Computed values

crystal  space group  method  remark  net magnetic moment [μB/formula unit]
PdRu11O48  C2  r2SCAN+rVV10  the magnetic order is undecided  2.00
Cu1 Ge1 In2 O6  P-6m2, no. 187  DFT (PBEsol)  another spin order may be lower  1.06
Co2 Cu1 Sn2  Pmma, no. 51  DFT-LDA  -  0.00
O6 Pb2 Ru1 Sn1  Pmm2, no. 25  DFT (PBE)  another spin order may be lower  1.8
Ag1 Se2 Y1  P212121, no. 19  r2SCAN meta-GGA  -  0.00
Cd1 Ni4 O14 Tl3  R-3m, no. 166  r2SCAN meta-GGA  the magnetic order is undecided  1.00
chalcopyrite zinc silicon diarsenide  -  HSE06 hybrid DFT  -  0.00
EuOs4Al2Si2  I4/mmm  r2SCAN meta-GGA  -  5.79
F6 Hf1 Mn1  R-3, no. 148  DFT-LDA  other calculations of this phase find no net moment  5.00
O7 Ti1 V2  Pbca, no. 61  r2SCAN+U  -  0.00
KAlTe2  R3  r2SCAN+rVV10  -  0.00
GaUBr5  C2/c  r2SCAN+U  -  2.00
Ba4 O18 Sn3 Sr2 Tc3  P4/mmm, no. 123  HSE06 hybrid DFT  -  0.00
spinel CuFeCr4S8  -  DFT (PBE)  -  7.03
Al3 Fe2  I4/mmm, no. 139  DFT-LDA  -  0.00
B5C6N5  Cm  r2SCAN+rVV10  -  0.00
NaMn2O4  Pm  r2SCAN+U  -  0.00
Ge2WO7  P21/c  r2SCAN+rVV10  -  0.00
Na2MnI2Cl2  C2/m  r2SCAN+U+rVV10  -  0.00
Li2BeCl4  I-42m  HSEsol  -  0.00
Mn4Fe2Pd2CoNi3  I4mm  DFT (PBEsol)  another spin order may be lower  24.53
K2 Na1 Sb2 Tl1  Ibam, no. 72  DFT (PBE)  -  0.00
MnCoCdSi  P4mm  DFT (PBEsol)  another spin order may be lower  2.50
Be1 Ge1 Os1  I4mm, no. 107  r2SCAN meta-GGA  -  0.00
NiMnO2  R-3m  r2SCAN+rVV10  -  0.00
B2 TiBe  -  r2SCAN meta-GGA  -  0.00
F5 O2 Pb2 V1  P-1, no. 2  r2SCAN meta-GGA  -  0.00
Br5 I1 Zn2  C2, no. 5  r2SCANh  -  0.00
CaPdBi  Pnma  r2SCAN+rVV10  -  0.00
Zn3Se2S  Cc  r2SCAN+rVV10  -  0.00
Br1 F1 Tl1  P4/mbm, no. 127  r2SCAN meta-GGA  -  0.00
Au1 Hg3 Mg4  P4/mmm, no. 123  r2SCAN meta-GGA  -  0.00